When La5TaN6 (C2/m) is calculated with r2SCAN meta-GGA, the density of states at the Fermi level is 0.25 per eV per atom.

We ran HISS on Mn3Co4Ge2 (P-3m1) (remark: doubtful) and found that its V/N is 13.6 Å^3/atom.

When CdSiN2 (Pna21) is calculated with r2SCAN meta-GGA, the Pugh's ratio B/G is 1.97, the longitudinal speed of sound is 7.36 km/s, the shear sound velocity is 4.05 km/s, the vm is 4.51 km/s, the Debye temperature θD is 589 K and the minimum lattice thermal conductivity is 1.7 W m⁻¹ K⁻¹.

When SrSnSiS4 (P21/m) is calculated with r2SCAN shifted to the HSE06 gap, the direct optical absorption onset E_onset at 1 μm⁻¹ is 3.27 eV, the computed optical absorption onset relative to Eg is 0.52 eV, the direct optical absorption onset E_onset at 10 μm⁻¹ is 3.55 eV, the direct absorption coefficient at 589 nm is 0.00 per μm and the theoretical maximum power conversion efficiency of a 0.5 μm thick solar cell from direct absorption is 2.3 %.